We ran HSE06 + SOC on CaSSeSn (space group Pmm2, #25) and found that its ni at 300 K is 1.2e+17 cm^-3, its ni at 600 K is 1.4e+18 cm^-3 and its ni at 900 K is 4.5e+18 cm^-3.